First-principles data

* amorphous Te-Ge (19 at.% Ge, balance Te): r²SCAN+rVV10 (remark: a learned potential made the glass) density 5.497 g/cm³, Young's modulus 18.501 GPa, mean coordination 2.517, mean bond length 2.728 Å, formation energy 0.087 eV/atom